{"formula": "Lu₂PtAl₃", "sg": "P6₃/mmc", "xc": "r2SCAN", "volume of the conventional unit cell [Å³]": 220.0, "number of atoms in the cell": 12, "volume per atom [Å³]": 18.33}
{"formula": "Y₃SbO₆", "sg": "C2/c", "xc": "HSE06", "volume of the conventional unit cell [Å³]": 1207, "number of formula units Z": 8, "volume per atom [Å³]": 15.09}
{"formula": "Zn₂MoO₄(TeO₃)", "sg": "P2₁", "xc": "LAK", "volume of the conventional unit cell (Z = 2) [Å³]": 320.1, "volume per atom [Å³]": 14.55}
{"formula": "FePd₆In", "sg": "P4/mmm", "xc": "PBE", "volume of the conventional unit cell [Å³]": 125.0, "number of atoms in the cell": 8, "volume per atom [Å³]": 15.62}
{"formula": "Hf₄PtC₃", "sg": "P6₃/mmc", "xc": "r2SCAN", "volume of the conventional unit cell (16 atoms) [Å³]": 225.6, "volume per atom [Å³]": 14.10}
{"formula": "YPdIn₆", "sg": "P4/mmm", "xc": "r2SCAN", "volume of the conventional unit cell [Å³]": 196.6, "number of formula units Z": 1}
{"formula": "tetragonal LaC2", "sg": "I4/mmm", "xc": "r2SCAN", "volume of the conventional unit cell [Å³]": 102.8, "number of atoms in the cell": 6}
{"formula": "MgGe₂O₃", "sg": "C2/m", "xc": "LDA", "volume of the conventional unit cell (24 atoms) [Å³]": 335.4}
{"formula": "Sc2YAl2N5", "sg": "R3m", "xc": "r2SCAN+D3(BJ)", "volume of the conventional unit cell (hexagonal axes, Z = 3) [Å³]": 319.2}
{"formula": "HgS", "sg": "P6₃mc", "xc": "Stillinger-Weber (force field)", "volume of the conventional unit cell [Å³]": 301.6, "number of atoms in the cell": 12}
{"formula": "B2 LaZn", "xc": "PET-OMAD-S (machine-learned potential)", "volume of the conventional unit cell [Å³]": 49.72, "number of atoms in the cell": 2, "volume per atom [Å³]": 24.86}
{"formula": "cubic CsSnCl3", "sg": "Pm-3m", "xc": "r2SCAN+rVV10", "volume of the conventional unit cell (5 atoms) [Å³]": 168.2}